DFT results

## AgCuK4Cs6Sb4 in P2/m, no. 10
r2SCAN results
mean electron effective mass: 0.22 m_e

## C8H6O2 in P21/c
r2SCAN+rVV10 results
mean electron effective mass: 4.70 m_e

## GaS in R-3m, +2.4% uniaxial strain along [11-20], other dimensions held
rev-vdW-DF2 results
mean electron effective mass: 0.17 m_e

## chalcopyrite CuBSe2, under biaxial strain of -4.5% in the (001) plane, other dimensions fixed
PBEsol results
remark: doubtful
mean electron effective mass: 0.41 m_e